* BiSnBa2Sb [Pmmn], 119Sn Mössbauer parameters: r2SCAN+rVV10 δ(Sn) relative to CaSnO3 or SnO2 2.14 mm/s, ΔE_Q(Sn) 2.31 mm/s, principal EFG component V_zz at the Sn site -27.4 ×10²¹ V/m², EFG asymmetry parameter η at the Sn site 0.34